Simulation summary

DFT-r2SCAN predicts that CuScZr2 (Immm) has a principal EFG component Vzz at the Sc site of 2.44 ×10²¹ V/m², a ηQ(Sc) of 0.97, a Sc NQCC (absolute value) of 13.0 MHz, a highest ν_NQR(Sc) of 2.51 MHz, a principal EFG component Vzz at the Zr site of 9.74 ×10²¹ V/m² and a ηQ(Zr) of 0.06.